Formula & Symmetry & Functional & Result \\
\hline
Pt₂Zr₂Sr & I4/mmm, #139 & vdW-DF-C09 & density of states within about 0.2 eV of the Fermi level 0.538 states/eV per atom \\
Mo₃W & R3̄m, #166 & r2SCAN & elastic constant (C11) 457 GPa; elastic constant (C12) 189 GPa; elastic constant (C13) 207 GPa; elastic constant (C33) 441 GPa; elastic constant (C44) 151 GPa; elastic constant (C14) 24.9 GPa \\
alpha-Ta2C & P-3m1 & MACE-MPA-0 (machine-learned potential) & highest zone-centre vibration of the computed cell 632.5 cm⁻¹ \\
AlPd₈Ge₂ & C2/m, #12 & r2SCAN & electrons per atom (filled shells, Pd 4d) 9.3; band centre from the Fermi level (filled shells, Pd 4d) -2.97 eV; electrons per atom (filled shells, Al 3p) 2.0; band centre from the Fermi level (filled shells, Al 3p) -3.52 eV; electrons per atom (filled shells, Ge 4s) 1.4; band centre from the Fermi level (filled shells, Ge 4s) -9.40 eV \\